Compound & Symmetry & Functional & Result \\
\hline
ZrTiO4 & Pnc2 & DFT (r2SCAN) & cell volume 136.2 Å³; number of atoms in the cell 12; volume per atom 11.35 Å³ \\
WB2 & #166 & PET-OMAD-S (machine-learned potential) & cell volume (hexagonal axes) 163.4 Å³; number of formula units Z 6; volume per atom 9.076 Å³ \\
C15 HfCo2 & - & HSEsol & cell volume (24 atoms) 342.5 Å³ \\
Zn2SeTe & #115 & DFT (LDA) & cell volume 96.74 Å³; number of atoms in the cell 4 \\